Simulation summary

Au3Ag2Sn (C2/m); PBEsol; volume of the conventional unit cell 214.9 Å³; number of formula units Z 2